Calculated properties

| formula | space group | method | L* (CIELAB colour) | a* | CIE b* | metric chroma C*_ab |
|---|---|---|---|---|---|---|
| Ag2SnSe3 | Imm2 | r2SCAN+rVV10 | 57 | 3 | 2 | 4 |
| zirconium nickel silicide (ZrNi5Si) | P4/mmm, tetragonal | r²SCAN | 83 | 0.00 | 3 | 3 |
| Y4Mg3Pd intermetallic | P4/mmm, tetragonal | r²SCAN | 76 | 2 | 1 | 2 |
| SrCu9Ga4 intermetallic | I4/mcm, tetragonal | r²SCAN | 81 | -3 | -1 | 3 |
| AsTeO5 | C2/c, monoclinic | r²SCAN | 36 | 6 | -13 | 14 |
| Ti2GeN | R-3m | r²SCAN | 79 | -3 | 5 | 6 |
| La2YSe4 | Cmcm | r2SCAN+rVV10 | 52 | 1 | -6 | 6 |
| Fe2CrGa | F-43m | r²SCAN | 77 | 4 | 1 | 4 |
| HfNiGa4 intermetallic | Cmcm, orthorhombic | r²SCAN | 82 | -1 | 1 | 1 |
| Hf3Au4 | I4/mmm | r²SCAN | 75 | 1 | -3 | 4 |
| TmNi4Cd | F-43m | r²SCAN | 83 | 0.00 | 14 | 14 |
| Rh2CuZn8 intermetallic | Immm, orthorhombic | r²SCAN | 82 | 0.00 | 8 | 8 |
| Hg2InSe | C2/m | r2SCAN+rVV10 | 73 | 0.00 | 0.00 | 0.00 |
| Ag2HgGeTe2S2 | Fmm2, orthorhombic | r2SCAN+rVV10 | 62 | 2 | 3 | 4 |
| Ca4Zn3Ga intermetallic | R-3m, rhombohedral | r²SCAN | 79 | 1 | -5 | 5 |
| Ba2ZnIn4Ga3 intermetallic | P-4m2, tetragonal | r²SCAN | 82 | 0.00 | -3 | 3 |
| V6FeCo intermetallic | Pm-3, cubic | r²SCAN | 86 | -1 | 4 | 4 |
| strontium aluminum silicide (Sr3Al2Si3) | Cmcm, orthorhombic | r²SCAN | 71 | -2 | 0.00 | 2 |
| Li7Sn3 | P21/m | r²SCAN | 72 | 1 | -2 | 2 |
| SrMg4Sn3 intermetallic | P4/mmm, tetragonal | r²SCAN | 79 | -2 | -4 | 5 |
| W2FePt intermetallic | I4/mmm, tetragonal | r²SCAN | 82 | 2 | 1 | 3 |
| IrZn6 intermetallic | Cmmm, orthorhombic | r²SCAN | 73 | 2 | -1 | 2 |
| Ti2Ni9Si | P4/mmm | r²SCAN | 83 | 2 | -1 | 2 |
| Pd4Pt intermetallic | I4/m, tetragonal | r²SCAN | 88 | 1 | 3 | 3 |